r2SCAN+U gives Ca2MnTiO6 [P21/c] (at 600 K) a frequency below which heat is carried in 100 nm grains (50%) of 103 cm-1 and a frequency below which heat is carried in 100 nm grains (90%) of 372 cm-1. r2SCAN+rVV10 predicts that BaMg5Sb4 [P-3m1] (at 300 K) has a frequency below which heat is carried in 100 nm grains (50%) of 60 cm-1 and a frequency below which heat is carried in 100 nm grains (90%) of 117 cm-1.